Calculated properties

NiV11O18 (P1); r2SCAN+U; site-projected magnetic moment of Ni: -1.63 μ_B
Na2CeYF8 (I-4m2); r2SCAN+U; site-projected magnetic moment of Ce: 0.95 μ_B
LiFe4CrO8 (C2/m); r2SCAN+U; site-projected magnetic moment of Cr: 2.36 μ_B
spinel Co2SiO4; r2SCAN+U; site-projected magnetic moment of Co: 2.62 μ_B; site-projected magnetic moment of O: 0.10 μ_B; vs experiment: Co2SiO4 (Pnma): ordered moment = 3.35 μB (single crystal, for Co, 2.5 K, Co2 (4c) site, neutron diffraction)
EuBe2(BO3)2 (Fddd); r2SCAN; site-projected magnetic moment of Eu: 6.86 μ_B
Rb4Ce3InS8 (R-3m); r2SCAN+rVV10; site-projected magnetic moment of Ce: 0.96 μ_B
CoPdPt2 (R3m); r2SCAN; site-projected magnetic moment of Co: 2.29 μ_B; site-projected magnetic moment of Pd: 0.33 μ_B
Sc7Ni3 (P63mc); r2SCAN; site-projected magnetic moment of Ni: 0.04 μ_B
Mn5PdS8 (F-43m); r2SCAN; site-projected magnetic moment of Pd: -0.55 μ_B
CoMnSc2O6 (P2_1/c); r2SCAN+U; site-projected magnetic moment of Co: 2.54 μ_B; site-projected magnetic moment of Mn: 2.67 μ_B
CuFeCrTe4 (P4_122); r2SCAN; site-projected magnetic moment of Cu: -0.06 μ_B
Na2Cu(SeO4)2 (P-1); r2SCAN+U; site-projected magnetic moment of Cu: 0.72 μ_B
Ni15RhZn4 (P4/mmm); r2SCAN; site-projected magnetic moment of Rh: 0.80 μ_B
Am2Ti2O5S2 (I4/mmm); r2SCAN; site-projected magnetic moment of Am: 5.56 μ_B; site-projected magnetic moment of S: -0.09 μ_B
Ca3PuBr8 (R-3m); r2SCAN+rVV10; site-projected magnetic moment of Pu: 5.51 μ_B
KPbPu2Br8 (P2/m); r2SCAN+rVV10; site-projected magnetic moment of Pu: 5.19 μ_B
Rb2CeU2S6 (C2/m); r2SCAN+rVV10; site-projected magnetic moment of Ce: 1.02 μ_B; site-projected magnetic moment of U: 2.26 μ_B
C12H12Ag2CoN8 (P-42_1c); r2SCAN+rVV10; site-projected magnetic moment of Co: 2.38 μ_B
TaFePd14 (P4/mmm); r2SCAN; site-projected magnetic moment of Ta: -0.08 μ_B; site-projected magnetic moment of Fe: 3.58 μ_B
NaPu3Cl8 (R-3m); r2SCAN+rVV10; site-projected magnetic moment of Pu: 5.31 μ_B
Eu2GdOsO6 (R-3); r2SCAN; site-projected magnetic moment of Eu: 6.48 μ_B; site-projected magnetic moment of Gd: 6.82 μ_B; site-projected magnetic moment of Os: -1.16 μ_B; site-projected magnetic moment of O: -0.11 μ_B
CsLiNpCl6 (P-31c); r2SCAN+rVV10; site-projected magnetic moment of Np: 2.86 μ_B
Fe5Co3 (Im-3m); r2SCAN; site-projected magnetic moment of Co: 1.89 μ_B
Fe4Ga (I4/m); r2SCAN; site-projected magnetic moment of Fe: 2.74 μ_B; site-projected magnetic moment of Ga: -0.10 μ_B
MnSb3 (Pnma); r2SCAN; site-projected magnetic moment of Mn: 3.86 μ_B
NiCo2IrSe8 (P2/m); r2SCAN; site-projected magnetic moment of Ni: -1.13 μ_B; site-projected magnetic moment of Co: 1.41 μ_B
CaGdON (P4/mmm); r2SCAN; site-projected magnetic moment of Gd: 6.91 μ_B; site-projected magnetic moment of N: -0.09 μ_B
Ce2Co15Al2 (R-3m); r2SCAN; site-projected magnetic moment of Ce: -0.83 μ_B; site-projected magnetic moment of Al: -0.07 μ_B
Ti2Ni9Cu (P4/mmm); r2SCAN; site-projected magnetic moment of Ti: -0.09 μ_B; site-projected magnetic moment of Cu: 0.06 μ_B
Ba12MgAg6 (Im-3); r2SCAN; site-projected magnetic moment of Mg: 0.37 μ_B
CuPtAsO6 (P-31c); r2SCAN; site-projected magnetic moment of Cu: 0.86 μ_B; site-projected magnetic moment of Pt: 0.18 μ_B; site-projected magnetic moment of O: 0.14 μ_B
CuSnH2F8 (P-1); r2SCAN+rVV10; site-projected magnetic moment of Cu: 0.78 μ_B